Simulation summary

| compound | symmetry | theory | result | experimental value |
|---|---|---|---|---|
| RbCu₂TaTe₄ | #40 | r2SCAN+rVV10 shifted to the HSE06 gap | long-wavelength index of refraction 2.77; electronic contribution to the dielectric constant 7.69; index of refraction n for 589 nm light 3.40; zero-frequency electronic birefringence Δn(0) 0.072; birefringence Δn at 589 nm 0.110; direct-transition absorption onset at α = 1 × 10⁴ cm⁻¹ 2.01 eV | - |
| silicon carbide | #160 | DFT (r2SCAN) | E_f -0.16 eV atom⁻¹ | SiC (β, F-43m): formation enthalpy = -66.88 kJ/mol, or -0.3466 eV/atom (298 K) |
| Sr₆CaSn₃N₂ | #65 | DFT (r2SCAN) | V_zz at the Ca nucleus -8.19 ×10²¹ V/m²; quadrupole asymmetry parameter for calcium 0.03; magnitude of C_Q(Ca) 8.08 MHz; position of the highest-frequency peak in the calcium NQR spectrum 1.73 MHz; V_zz at the N nucleus 0.74 ×10²¹ V/m²; quadrupole asymmetry parameter for nitrogen 0.32 | - |
| Sc6Co2Al | Immm | DFT (r2SCAN) | N(E_F) 0.85 per eV per atom | - |